Computed values

At the r²SCAN level, BaPd2Ge2 [P4/nmm] shows a cell volume V of 211.5 Å³, a number of atoms in the cell of 10 and a volume per atom of 21.15 Å³. At the r²SCAN level, Sc3Nb2N4S2 [R-3m] shows a cell volume V (hexagonal axes) of 443.2 Å³, a number of formula units Z of 3 and a volume per atom of 13.43 Å³. According to PET-OMat-S (machine-learned potential), Bi4GaAlSb6 [Pm] has a cell volume V of 397.0 Å³ and a number of atoms in the cell of 12. At the PBE level, ThTaN3 [Pnma] shows a cell volume V (20 atoms) of 264.6 Å³ and a volume per atom of 13.23 Å³. At the r²SCAN level, Ag2Al [P21/m] shows a cell volume V of 99.39 Å³ and a number of atoms in the cell of 6. According to PBEsol, CdHg2ZnS4 [Amm2] has a cell volume V of 376.4 Å³, a number of formula units Z of 2 and a volume per atom of 23.52 Å³. According to r²SCAN, Ca2Ni2Sn [Immm] has a cell volume V of 206.5 Å³, a number of atoms in the cell of 10 and a volume per atom of 20.65 Å³. At the LDA level, B2NAs [Pm] shows a cell volume V of 119.0 Å³ and a number of formula units Z of 3.